DFT results

Task: estimate the r2SCAN+rVV10 with HSE06 band edges result for a Ca vacancy (VCa) in Ca5MgTe6 (C2/m) (Wyckoff site 2a, (x, y, z) = (0, 0, 0), atomic chemical potentials minimizing the defect formation energy).
Answer: E_f(q = +2, EF = E_VBM) 1.55 eV, E_f(q = -1, EF = E_VBM) 2.30 eV and E_f(q = -2, EF = E_VBM) 2.72 eV